DFT results

Crystal	Symmetry	Theory	Conventional cell volume [Å³]	Number of atoms in the cell
Fe2PtO6	Pnnm	r2SCAN+U	194.2	18